crystal & symmetry & case & method & remark & result & lab value \\
\hline
KSmS2 & R-3m & - & HSE06 & 4f levels left out & theoretical direct gap Eg^dir 3.67 eV & - \\
intermetallic TiLi₂Al & Fm3̄m & - & optB88-vdW & - & theoretical band gap 0.0 eV & - \\
SeTe₂Tl₂ & Pnma & - & r2SCAN & without LO-TO splitting & maximum zone-center phonon frequency (no LO-TO splitting) 196 cm⁻¹ & - \\
B₂NP & P3m1 & +1.5% (0001) biaxial strain, out-of-plane dimension fixed & PBE & - & theoretical smallest valence-to-conduction band gap at the same k-point 0.823 eV & - \\
L12 Ag₃Mg & - & ε_biax = -2.4% in the (001) plane & PBEsol & - & avg. NN distance rNN 2.815 Å; shortest Ag–X distance (X in the first shell) 2.815 Å & - \\
cubic hafnium molybdate & P2₁3 & - & r2SCAN & - & electronic dielectric constant 3.48; frequency of the lowest Γ-point optical mode 43 cm⁻¹; highest Γ-point phonon frequency including LO–TO splitting 1022 cm⁻¹ & - \\
cesium beryllium phosphate & Pnma & - & r2SCAN0 & - & net magnetic moment μ 0.0 Bohr magnetons per atom & - \\
B₂C₄La & Cmmm & - & PBEsol, quasi-harmonic to first order & - & direction-averaged linear CTE at room temperature from PBEsol 4.1 10⁻⁶/K; mean linear CTE (300–1000 K, PBEsol) 5.3 10⁻⁶/K; average Grüneisen parameter at room temperature (PBEsol) 0.82 & - \\
Ba2FeO4 & Cmce & - & r2SCAN+U & - & enthalpy of formation -2.4 eV atom⁻¹ & - \\
lithium beryllium arsenide LiBeAs & P6₃mc & - & r2SCAN & - & density 3.76 g cm⁻³; signed distance to the hull of all other phases (positive above) 28 meV atom⁻¹; atomisation energy per atom 3.30 eV atom⁻¹ & LiBeAs (ZrSiS type, P4/nmm): density = 3.41 g/cm³ (single crystal) \\
BiGeTe₃ & P3̄1m & - & HSE06 & - & theoretical direct gap Eg^dir 0.76 eV & - \\
TaRe & Pm-3m & - & r2SCAN & - & cell volume per atom 16 Å³ per atom & - \\
Li4Hf2SiGeO10 & P-4m2 & - & PBE & doubtful & hole effective mass (harmonic mean over directions) 2.117 m0 & - \\
B₂PSb & R3m & +3% (0001) biaxial strain, out-of-plane dimension fixed & PBE & - & theoretical band gap 0.6 eV & - \\
intermetallic RaCa₂Bi₂ & Cmc2₁ & - & r2SCAN+rVV10 & - & net magnetic moment μ 0.0 Bohr magnetons per atom & - \\
intermetallic LiHfPd₂ & Fm3̄m & - & r2SCAN & - & enthalpy of formation -0.6 eV atom⁻¹ & - \\
intermetallic CsPdPb & F4̄3m & - & the learned potential PET-MAD, at its own relaxed structure and not DFT's & - & MLIP-relaxed volume 33.30 Å³ per atom; ML-potential energy of formation for structures optimised with the same potential -0.138 eV atom⁻¹; machine-learned force field energy above the hull of competing phases at MLFF-optimised geometries 208 meV atom⁻¹ & - \\
AlB2N3 & I-4m2 & +1.6% biaxial strain in the (001) plane, other dimensions held & MS2 & - & hole effective mass (harmonic mean over directions) 0.787 m0; strain-induced change in total energy 7.518 meV atom⁻¹; mean in-plane stress σ∥ (positive = tensile) 11.06 GPa & - \\
tantalum vanadium nitride TaV₂N₃ & P6̄m2 & - & PBEsol & - & density 9.794 g cm⁻³; avg. NN distance rNN 2.090 Å; a-axis lattice constant 2.800 Å; cell parameter along the c axis 8.114 Å; mean distance between the vanadium site and the 6 closest atoms 2.072 Å & - \\
cobalt iron selenide CoFe₃Se₄ & P4̄2m & - & r2SCAN & - & density 5.10 g cm⁻³; signed distance to the hull of all other phases (positive above) 23 meV atom⁻¹; atomisation energy per atom 3.97 eV atom⁻¹ & - \\
CsBeSbAs & I4/mmm & - & PBE & - & density 4.71 g cm⁻³; signed distance to the hull of all other phases (positive above) 100 meV atom⁻¹; atomisation energy per atom 2.74 eV atom⁻¹; total density of states (TDOS) at EF 0.59 per eV per atom & - \\
brucite (magnesium dihydroxide) & P3̄m1 & - & PBE & - & density 2.27 g cm⁻³; signed distance to the hull of all other phases (positive above) -12 meV atom⁻¹; atomisation energy per atom 4.18 eV atom⁻¹ & density = 2.4 g/cm³ (brucite, synthetic), cohesive energy = 2005.9 kJ/mol, or 4.1579 eV per atom (298 K) \\
BGaP₂ & P3m1 & +3% (0001) biaxial strain, out-of-plane dimension fixed & MS2 & - & strain-induced change in total energy 22.33 meV atom⁻¹; mean in-plane stress σ∥ (positive = tensile) 7.191 GPa & - \\
scandia & R3̄c & (101̄1) face, thickness t = 8.8 Å & PBEsol & - & avg. NN distance rNN 1.990 Å; film thickness (nucleus to nucleus) 8.156 Å; minimum interatomic distance 1.925 Å & - \\
GeNi₄P & Pmc2₁ & - & r2SCAN & - & net magnetic moment μ 0.0 Bohr magnetons per atom & - \\
AsEuNaS₄ & Ama2 & - & r2SCAN & - & maximum local moment m_max 6.77 μB; magnetisation μ0M 0.00 T; energy of the lowest non-ferromagnetic order relative to the ferromagnetic state -5 meV per magnetic atom & - \\
B2 AlIr & - & pressurized to 2 GPa & r2SCAN & - & mean Fermi speed 4.273 10⁵ m/s; polarization-averaged intraband plasma energy 4.343 eV; orientation-averaged ρλ product 24.31 10⁻¹⁶ Ω m² & - \\
titanium niobium nitride TiNbN₂ & R3̄m & - & r2SCAN & - & enthalpy of formation -1.5 eV atom⁻¹ & - \\
L12 CdPt₃ & - & - & PBE & - & theoretical band gap 0.0 eV & - \\
GaF3 & R-3c & temperature: 300 & Boltzmann equation in PET-MAD, on a structure that the potential relaxed and DFT didn't & - & relative coherence contribution to the lattice thermal conductivity at room temperature (BTE, machine-learned potential) 4 %; 4ph share of the total scattering rate of heat-carrying phonons at room temperature (phonon BTE with an ML potential) 8 %; MFP below which phonons contribute 50% of κ_lat at room temperature (ML potential, BTE) 21.3 nm & - \\
Li4(SO4)S & Ima2 & - & r2SCAN & - & net magnetic moment μ 0.0 Bohr magnetons per atom & - \\
γ-CuTi-type AgTi & - & - & WC & - & D(E) averaged from about 0.2 eV below to about 0.2 eV above EF 0.465 states/eV per atom; mean Fermi speed 3.932 10⁵ m/s & - \\